DFT results

We ran SCAN on titanium carbide (TiC) (P-6m2) and found that its cell volume is 21.48 Å³ and its number of formula units Z is 1. When Co2AlB2 (Cmmm) is calculated with DFT-r2SCAN, the unit cell volume is 88.30 Å³, the number of atoms in the cell is 10 and the volume per atom is 8.830 Å³.